InGeSb2 (R-3m, no. 166), on the lattice of InSnSb2 / r²SCAN / mean distance to the nearest neighbour 3.021 Å / mean distance from the Ge site to its 6 nearest neighbours 2.983 Å
AuNiPd2(110) surface (P4/mmm, no. 123), 5.9 Å film / r²SCAN / mean distance to the nearest neighbour 2.599 Å / distance between the film's outermost nuclei 4.119 Å / shortest distance between two atoms 2.479 Å
Cd2OS(110) surface (Cmc21, no. 36), 10.5 Å film / HSE / mean distance to the nearest neighbour 2.203 Å / distance between the film's outermost nuclei 9.618 Å / shortest distance between two atoms 2.031 Å
Os9O10 (P-1, no. 2), on the lattice of Fe9O10 / r²SCAN / mean distance to the nearest neighbour 1.955 Å / mean distance from the Os site to its 6 nearest neighbours 2.184 Å
Pb3ZnO4 (Pmm2, no. 25), on the lattice of ZnSn3O4 / r2SCAN+rVV10 / mean distance to the nearest neighbour 2.107 Å / mean distance from the Pb site to its 4 nearest neighbours 2.277 Å
NaSrAlH6 (F-43m), +4.5% shear strain between [001] and [110] / r²SCAN / mean distance to the nearest neighbour 1.918 Å / shortest distance from Na to its first shell of neighbours 2.568 Å / longest distance from Na to its first shell of neighbours 2.676 Å
Sn4PdNiOs2Ta4 (I-4, no. 82), +3% biaxial strain in the (001) plane, other dimensions held / HSE / mean distance to the nearest neighbour 2.653 Å / shortest distance from Pd to its first shell of neighbours 2.717 Å / longest distance from Pd to its first shell of neighbours 2.768 Å
SrAsH (P21/m, no. 11), +1.6% biaxial strain in the (010) plane, other dimensions held / HSE / mean distance to the nearest neighbour 1.951 Å / shortest distance from Sr to its first shell of neighbours 2.763 Å / longest distance from Sr to its first shell of neighbours 2.783 Å